When Y2ZrN3 [P-3m1] is calculated with LDA, the volume of the unit cell is 78.24 Å³ and the number of formula units Z is 1. We ran r2SCAN+rVV10 on Cd1 Pb4 S4 Se1 [#160] and found that its volume of the unit cell (hexagonal axes) is 762.5 Å³ and its number of formula units Z is 3. When C2 Ta1 Zr1 [#166] is calculated with MACE-MPA-0 (machine-learned potential), the volume of the unit cell (hexagonal axes) is 144.2 Å³ and the number of atoms in the cell is 12. When Cu2FeSnSe4 [I-42m] is calculated with LDA, the volume of the unit cell (16 atoms) is 351.4 Å³ and the volume per atom is 21.96 Å³.